DFT results

Crystal, Space group, Theory, Result
TlCuRuCl6, P21, r2SCAN+rVV10 shifted to the HSE06 gap, theoretical offset of the absorption onset above the band gap 0.07 eV; energy at which direct absorption first reaches 10 per micrometre 1.53 eV; limiting efficiency of a 0.5-micrometre-thick solar cell based on the direct absorption spectrum 25.2 %
Cs2Cu2ThSe4, C2/m, r2SCAN+rVV10 shifted to the HSE06 gap, theoretical offset of the absorption onset above the band gap 0.47 eV; energy at which direct absorption first reaches 10 per micrometre 3.23 eV; α at 589 nm (direct transitions only) 1.1 per μm; limiting efficiency of a 0.5-micrometre-thick solar cell based on the direct absorption spectrum 15.9 %
NaCu2NpCl8, P-1, r2SCAN+rVV10 shifted to the HSE06 gap, theoretical offset of the absorption onset above the band gap 0.11 eV; energy at which direct absorption first reaches 10 per micrometre 1.06 eV; α at 589 nm (direct transitions only) 2.5 per μm; limiting efficiency of a 0.5-micrometre-thick solar cell based on the direct absorption spectrum 24.7 %
KNpO3, Pnma, r2SCAN shifted to the HSE06 gap, theoretical offset of the absorption onset above the band gap 0.04 eV; energy at which direct absorption first reaches 10 per micrometre 2.92 eV; α at 589 nm (direct transitions only) 0.00 per μm; limiting efficiency of a 0.5-micrometre-thick solar cell based on the direct absorption spectrum 7.7 %
Fr2UO2S2, C2/m, r2SCAN+rVV10 shifted to the HSE06 gap, theoretical offset of the absorption onset above the band gap 0.13 eV; energy at which direct absorption first reaches 10 per micrometre 2.90 eV; α at 589 nm (direct transitions only) 0.00 per μm; limiting efficiency of a 0.5-micrometre-thick solar cell based on the direct absorption spectrum 7.5 %
CsBiCuCl6, C2, r2SCAN+rVV10 shifted to the HSE06 gap, theoretical offset of the absorption onset above the band gap 0.05 eV; energy at which direct absorption first reaches 10 per micrometre 4.58 eV; α at 589 nm (direct transitions only) 0.00 per μm; limiting efficiency of a 0.5-micrometre-thick solar cell based on the direct absorption spectrum 5.8 %
Ba2AlWO6, I4/mmm, r2SCAN+U shifted to the HSE06 gap, theoretical offset of the absorption onset above the band gap 1.57 eV; energy at which direct absorption first reaches 10 per micrometre 2.92 eV; α at 589 nm (direct transitions only) 0.054 per μm; limiting efficiency of a 0.5-micrometre-thick solar cell based on the direct absorption spectrum 3.3 %
MgIrTaO6, P42nm, r2SCAN shifted to the HSE06 gap, theoretical offset of the absorption onset above the band gap 0.01 eV; energy at which direct absorption first reaches 10 per micrometre 1.69 eV; α at 589 nm (direct transitions only) 6.6 per μm; limiting efficiency of a 0.5-micrometre-thick solar cell based on the direct absorption spectrum 29.6 %
Ca2InS4, P-1, r2SCAN shifted to the HSE06 gap, theoretical offset of the absorption onset above the band gap 0.13 eV; energy at which direct absorption first reaches 10 per micrometre 3.19 eV; α at 589 nm (direct transitions only) 0.00 per μm; limiting efficiency of a 0.5-micrometre-thick solar cell based on the direct absorption spectrum 6.5 %
K2TlRhBr6, R-3, r2SCAN+rVV10 shifted to the HSE06 gap, theoretical offset of the absorption onset above the band gap 0.00 eV; energy at which direct absorption first reaches 10 per micrometre 2.39 eV; α at 589 nm (direct transitions only) 0.00 per μm; limiting efficiency of a 0.5-micrometre-thick solar cell based on the direct absorption spectrum 15.9 %
Sc3NTe3, P21/c, r2SCAN shifted to the HSE06 gap, theoretical offset of the absorption onset above the band gap 0.27 eV; energy at which direct absorption first reaches 10 per micrometre 1.93 eV; α at 589 nm (direct transitions only) 17 per μm; limiting efficiency of a 0.5-micrometre-thick solar cell based on the direct absorption spectrum 25.9 %
CsK3Na2Sb2, P3m1, r2SCAN+rVV10 shifted to the HSE06 gap, theoretical offset of the absorption onset above the band gap 0.21 eV; energy at which direct absorption first reaches 10 per micrometre 2.01 eV; α at 589 nm (direct transitions only) 15 per μm; limiting efficiency of a 0.5-micrometre-thick solar cell based on the direct absorption spectrum 25.3 %
La2CoRuO6, P21/c, r2SCAN+U shifted to the HSE06 gap, theoretical offset of the absorption onset above the band gap 0.05 eV; energy at which direct absorption first reaches 10 per micrometre 3.39 eV; α at 589 nm (direct transitions only) 3.2 per μm; limiting efficiency of a 0.5-micrometre-thick solar cell based on the direct absorption spectrum 21.8 %
MnF5, Pbcm, r2SCAN+U+rVV10 shifted to the HSE06 gap, theoretical offset of the absorption onset above the band gap 0.06 eV; energy at which direct absorption first reaches 10 per micrometre 2.83 eV; α at 589 nm (direct transitions only) 0.00 per μm; limiting efficiency of a 0.5-micrometre-thick solar cell based on the direct absorption spectrum 16.1 %
Rb2KVS4, Pmmn, r2SCAN+rVV10 shifted to the HSE06 gap, theoretical offset of the absorption onset above the band gap 0.24 eV; energy at which direct absorption first reaches 10 per micrometre 2.62 eV; α at 589 nm (direct transitions only) 0.00 per μm; limiting efficiency of a 0.5-micrometre-thick solar cell based on the direct absorption spectrum 11.0 %
Cs2Ni3S4, P63/mmc, r2SCAN+rVV10 shifted to the HSE06 gap, theoretical offset of the absorption onset above the band gap 0.41 eV; energy at which direct absorption first reaches 10 per micrometre 2.97 eV; α at 589 nm (direct transitions only) 0.00 per μm; limiting efficiency of a 0.5-micrometre-thick solar cell based on the direct absorption spectrum 6.1 %
NaAuC2, P4/mmm, r2SCAN shifted to the HSE06 gap, theoretical offset of the absorption onset above the band gap 1.09 eV; energy at which direct absorption first reaches 10 per micrometre 3.17 eV; α at 589 nm (direct transitions only) 0.00 per μm; limiting efficiency of a 0.5-micrometre-thick solar cell based on the direct absorption spectrum 3.5 %
As4S4, C2/c, r2SCAN+rVV10 shifted to the HSE06 gap, theoretical offset of the absorption onset above the band gap 0.23 eV; energy at which direct absorption first reaches 10 per micrometre 2.98 eV; α at 589 nm (direct transitions only) 0.00 per μm; limiting efficiency of a 0.5-micrometre-thick solar cell based on the direct absorption spectrum 9.8 %
Sr2SnBiP, P21/m, r2SCAN shifted to the HSE06 gap + spin-orbit coupling, theoretical offset of the absorption onset above the band gap 0.40 eV; energy at which direct absorption first reaches 10 per micrometre 1.54 eV; α at 589 nm (direct transitions only) 33 per μm; limiting efficiency of a 0.5-micrometre-thick solar cell based on the direct absorption spectrum 8.4 %
TlAgUS3, Cmcm, r2SCAN+rVV10 shifted to the HSE06 gap, theoretical offset of the absorption onset above the band gap 0.06 eV; energy at which direct absorption first reaches 10 per micrometre 2.37 eV; α at 589 nm (direct transitions only) 2.4 per μm; limiting efficiency of a 0.5-micrometre-thick solar cell based on the direct absorption spectrum 21.3 %
Na3Sc2PuTe6, C2/m, r2SCAN+rVV10 shifted to the HSE06 gap, theoretical offset of the absorption onset above the band gap 0.25 eV; energy at which direct absorption first reaches 10 per micrometre 2.37 eV; α at 589 nm (direct transitions only) 2.3 per μm; limiting efficiency of a 0.5-micrometre-thick solar cell based on the direct absorption spectrum 23.5 %
Y2H4S, R-3m, r2SCAN shifted to the HSE06 gap, theoretical offset of the absorption onset above the band gap 0.24 eV; energy at which direct absorption first reaches 10 per micrometre 3.06 eV; α at 589 nm (direct transitions only) 0.00 per μm; limiting efficiency of a 0.5-micrometre-thick solar cell based on the direct absorption spectrum 17.4 %
BaSr3Sn2, Pmc21, r2SCAN shifted to the HSE06 gap, theoretical offset of the absorption onset above the band gap 0.04 eV; energy at which direct absorption first reaches 10 per micrometre 1.43 eV; α at 589 nm (direct transitions only) 59 per μm; limiting efficiency of a 0.5-micrometre-thick solar cell based on the direct absorption spectrum 17.9 %
K3Ca2PaTe6, C2/m, r2SCAN shifted to the HSE06 gap + spin-orbit coupling, theoretical offset of the absorption onset above the band gap 0.17 eV; energy at which direct absorption first reaches 10 per micrometre 2.55 eV; α at 589 nm (direct transitions only) 0.00 per μm; limiting efficiency of a 0.5-micrometre-thick solar cell based on the direct absorption spectrum 16.5 %